First-principles data

SrMg10Zn2 (space group Fmmm) | r²SCAN | E_f: -0.07 eV/atom